At the r2SCAN+U level, Mo₂(PO₄)₃ in P1 shows an average Bader charge of Mo of 2.71 e, an average Bader charge of P of 3.92 e and an average Bader charge of O of -1.43 e.

According to DFT (r2SCAN), the (201) surface of Tb2Ni2Sn in P4/mbm (ending in Ni over Tb) has an E_surf of 1.1 J/m².